First-principles data

Calculations on germanium tetrahydride (GeH4) (No. 217) with DFT-LDA yield a unit cell volume of 117.1 Å³, a number of atoms in the cell of 10 and a volume per atom of 11.71 Å³.
With MACE-MPA-0 (machine-learned potential), we obtain for Sr2CaP2O8 (No. 166) a unit cell volume (hexagonal axes) of 501.3 Å³ and a number of formula units Z of 3.
Calculations on monoclinic Cu2GeS3 (Cc) with MACE-MPA-0 (machine-learned potential) yield a unit cell volume (Z = 4) of 447.8 Å³.
With DFT-LDA, we obtain for Ge5Si3C2 (Imm2) a unit cell volume of 326.9 Å³ and a number of atoms in the cell of 20.
Calculations on SnGeSSe (No. 6) with DFT-LDA yield a unit cell volume of 179.8 Å³ and a number of formula units Z of 2.
With PET-MAD-S 1.6 (machine-learned potential), we obtain for In3PAs2 (No. 36) a unit cell volume of 659.7 Å³ and a number of atoms in the cell of 24.
With r2SCANh, we obtain for Sr2Bi2ZnTi3O12 (No. 8) a unit cell volume (Z = 2) of 533.2 Å³ and a volume per atom of 13.33 Å³.
With MACE-MPA-0 (machine-learned potential), we obtain for PbOsF6 (No. 148) a unit cell volume (hexagonal axes) of 429.0 Å³, a number of atoms in the cell of 24 and a volume per atom of 17.87 Å³.
With r2SCAN+rVV10, we obtain for lutetium oxybromide (LuOBr) (No. 129) a unit cell volume (6 atoms) of 116.3 Å³.
With HSE06 hybrid DFT, we obtain for NaYSSe (No. 160) a unit cell volume (hexagonal axes, Z = 3) of 289.6 Å³.
Calculations on SrPbZrTiO6 (No. 25) with MACE-MPA-0 (machine-learned potential) yield a unit cell volume of 140.4 Å³, a number of atoms in the cell of 10 and a volume per atom of 14.04 Å³.
Calculations on pentaniobium trisilicide (Nb5Si3) (No. 140) with HSE06 hybrid DFT yield a unit cell volume of 509.0 Å³ and a number of atoms in the cell of 32.
With DFT (PBEsol), we obtain for Hf3P2S2 (No. 65) a unit cell volume (14 atoms) of 266.0 Å³.
With r2SCAN meta-GGA, we obtain for Cd3InCr8AsSe3S12 (No. 6) a unit cell volume (Z = 1) of 565.0 Å³.
With r2SCAN meta-GGA, we obtain for Li3ScAs2 (No. 164) a unit cell volume of 95.94 Å³ and a number of atoms in the cell of 6.
With r2SCAN+D3(BJ), we obtain for Cd2AsCl (No. 160) a unit cell volume (hexagonal axes, 12 atoms) of 344.2 Å³.
Calculations on ZnHg8S3Te6 (No. 157) with PET-OMat-S (machine-learned potential) yield a unit cell volume of 588.1 Å³ and a number of formula units Z of 1.
Calculations on cesium antimony bromide (Cs3Sb2Br9) (No. 164) with r2SCAN+D3 yield a unit cell volume of 521.1 Å³ and a number of formula units Z of 1.
Calculations on Sc2GaN3 (No. 164) with DFT (PBEsol) yield a unit cell volume (6 atoms) of 63.31 Å³ and a volume per atom of 10.55 Å³.
Calculations on double perovskite Ba2LuBiO6 with r2SCAN meta-GGA yield a unit cell volume of 621.2 Å³ and a number of formula units Z of 4.
Calculations on LiCuS2 (No. 58) with r2SCAN meta-GGA yield a unit cell volume of 132.4 Å³ and a number of atoms in the cell of 8.
With r2SCAN meta-GGA, we obtain for CsNiNp2S4 (No. 63) a unit cell volume (Z = 4) of 797.4 Å³ and a volume per atom of 24.92 Å³.
Calculations on Ga3PAs2 (I-4m2) with LAK yield a unit cell volume of 274.9 Å³, a number of formula units Z of 2 and a volume per atom of 22.91 Å³.
With DFT (PBEsol), we obtain for ordered HfSi0.75Ge0.25S (No. 121) a unit cell volume (24 atoms) of 391.7 Å³.
With MACE-MPA-0 (a learned potential that was trained on PBE), at its own relaxed structure and not DFT's, we obtain for pyrite cobalt disulfide a unit cell volume (12 atoms) of 162.6 Å³ and a volume per atom of 13.55 Å³.
Calculations on FeB (P-6m2) with DFT (PBEsol) yield a unit cell volume of 15.94 Å³ and a number of atoms in the cell of 2.
Calculations on tantalum digermanide (TaGe2) (No. 129) with mBEEF yield a unit cell volume (Z = 2) of 98.54 Å³ and a volume per atom of 16.42 Å³.
With PET-OMAD-S (machine-learned potential), we obtain for In2Al3N4As (No. 160) a unit cell volume (hexagonal axes) of 429.7 Å³, a number of formula units Z of 3 and a volume per atom of 14.32 Å³.
Calculations on ordered ZnS0.25Se0.25Te0.5 (No. 160) with DFT (PBEsol) yield a unit cell volume (hexagonal axes, 24 atoms) of 582.4 Å³.
With HSE06 hybrid DFT, we obtain for Co2HfGa (No. 123) a unit cell volume of 53.53 Å³ and a number of formula units Z of 1.
With optB86b-vdW, we obtain for LuOCl (R-3m) a unit cell volume (hexagonal axes) of 329.2 Å³ and a number of atoms in the cell of 18.
With r2SCAN meta-GGA, we obtain for Sc8NiIn23 (No. 123) a unit cell volume (Z = 1) of 705.0 Å³ and a volume per atom of 22.03 Å³.